{"formula": "SrP (10-10) covered by Ta (100)", "xc": "r2SCAN+rVV10", "shortest distance across [Å]": 2.43, "interface dipole [eV]": 1.61}
{"formula": "Sn3BrF5", "sg": "P21/c", "xc": "r²SCAN", "mean longitudinal polar phonon [meV]": 29}
{"formula": "In5PAs4", "sg": "I-4m2", "xc": "SevenNet-l3i5+D3(BJ) (machine-learned potential)", "lowest optical phonon at the zone centre (negative if imaginary) [cm⁻¹]": 39.79}
{"formula": "ordered Ta0.5Nb0.5PtZn4", "sg": "C2/m", "xc": "SG4", "computed band gap [eV]": 0.00}
{"formula": "thallium indium fluoride (TlInF6)", "sg": "R-3", "xc": "RS-DDH", "computed smallest direct gap [eV]": 6.480}
{"formula": "Mg-Ti compound Mg7Ti", "sg": "Fm-3m", "xc": "r²SCAN", "largest spin moment within a sphere [μB]": 1.68}
{"formula": "ordered In0.25Sc0.75N", "sg": "R3m", "case": "+3.6% biaxial strain in the (0001) plane, other dimensions held", "xc": "r²SCAN", "mean distance to the nearest neighbour [Å]": 2.143, "shortest distance from N to its first shell of neighbours [Å]": 2.117, "longest distance from N to its first shell of neighbours [Å]": 2.217}
{"formula": "rubidium silver cadmium selenide (RbAgCdSe2)", "sg": "I-4m2", "xc": "HSE", "mean electron mass [electron masses]": 0.19}
{"formula": "TiRuRhAl", "sg": "F-43m", "case": "at 300 K", "xc": "r²SCAN", "lattice thermal conductivity [W/(m K)]": 34, "isotopically pure lattice thermal conductivity [W/(m K)]": 38, "lattice thermal conductivity in 100 nm grains [W/(m K)]": 20, "lattice thermal diffusivity [mm²/s]": 13, "isochoric heat capacity [MJ/(m³ K)]": 2.68, "heat capacity weighted anharmonic linewidth percent of frequency": 0.29}
{"formula": "MgLi4N3H3", "sg": "Imm2", "xc": "r²SCAN", "electron density of states mass [m_e]": 0.46, "effective density of conduction states at 300 K [per cm³]": 7.9e+18, "distance to the next conduction band [eV]": 1.56, "hole mass [m_e]": 1.0, "hole density of states mass [m_e]": 1.7, "effective density of valence states at 300 K [per cm³]": 5.5e+19}
{"formula": "Ti-Ru-Ni-Al compound Ti4Ru2NiAl9", "sg": "P4mm", "case": "+1% uniaxial strain along [001]", "xc": "r²SCAN", "volume [Å³ per atom]": 14.8}
{"formula": "strontium copper oxide (SrCu2O4)", "sg": "I41/a", "case": "missing O atom", "xc": "HSE", "remark": "further charges may be stable", "transition level above valence band (+1/0) [eV]": 1.10, "transition level below conduction band (+1/0) [eV]": 1.21}
{"formula": "Fr3PuO4(OH)2·3H2O", "sg": "C2/c", "xc": "r2SCAN+U", "nearest neighbours (O–H) [Å]": 0.97, "nearest neighbours (Pu–O) [Å]": 1.86, "nearest neighbours (Fr–O) [Å]": 3.14}
{"formula": "Mn-Co compound Mn5Co3", "sg": "Cmmm", "xc": "r2SCAN+rVV10", "largest atomic moment [μB]": 3.33, "magnetisation [T]": 1.69, "size of the spin polarisation at Fermi level [%]": 87}
{"formula": "SnTiZrPb3O9", "sg": "Cm", "case": "-1.5% biaxial strain in the (010) plane", "xc": "HSE", "computed band gap [eV]": 3.64}
{"formula": "La-Sn-Bi compound La2Sn3Bi3", "sg": "Pmmm", "xc": "r2SCAN+rVV10", "interband ε2 (0.5 eV)": 104, "interband ε2 (0.75 eV)": 66, "interband ε2 (1 eV)": 40, "interband ε2 (1.25 eV)": 25, "interband ε2 (1.5 eV)": 19, "interband ε2 (2 eV)": 21}
{"formula": "Ac-Mg-Ga compound Ac2MgGa7", "sg": "P-4m2", "xc": "r²SCAN", "nearest neighbours (Ga–Ga) [Å]": 2.53, "nearest neighbours (Mg–Ga) [Å]": 2.71, "nearest neighbours (Ac–Ga) [Å]": 3.43}
{"formula": "nickel zinc phosphide (Ni10ZnP3)", "sg": "P-3m1", "xc": "r²SCAN", "reflectance (450 nm) [%]": 46, "reflectance (550 nm) [%]": 53, "reflectance (633 nm) [%]": 58, "reflectance (650 nm) [%]": 58}
{"formula": "calcium nickel iridium phosphide (CaNiIrP2)", "sg": "I-4m2", "xc": "r²SCAN", "field gradient Vzz (Ca) [×10²¹ V/m²]": -0.94, "field gradient's asymmetry (Ca)": 0.00, "quadrupole coupling size (Ca) [MHz]": 0.928, "highest NQR line (Ca) [MHz]": 0.199, "field gradient Vzz (Ni) [×10²¹ V/m²]": 3.20, "field gradient's asymmetry (Ni)": 0.00}
{"formula": "Y-Pd-Ni-Al compound Y2PdNiAl4", "sg": "Amm2", "xc": "PET-OMat-S (machine-learned potential)", "lowest optical phonon at the zone centre (negative if imaginary) [cm⁻¹]": 111.9}
{"formula": "CrSr3Sb2O9", "sg": "P-3m1", "xc": "r2SCAN+U", "sizes of spin moments (with spin-orbit coupling, Cr) [μB]": 2.64, "net spin moment (with spin-orbit coupling) [μB per formula unit]": 3.46}
{"formula": "europium(II) oxide", "sg": "Fm-3m", "xc": "vdW-DF3-opt2", "net moment [μB per atom]": 3.45, "experiment": "saturation moment per atom = 3.47 μB (NaCl type)"}
{"formula": "nickel niobium silicide (Ni2NbSi)", "sg": "P63/mmc", "xc": "r²SCAN", "volume [Å³ per atom]": 12.8}
{"formula": "Ru-Pt compound Ru3Pt5", "sg": "P4/mmm", "xc": "r²SCAN", "resistivity times mean free path along worst axis [×10⁻¹⁶ Ω m²]": 10.7, "spin polarisation of current [%]": -1}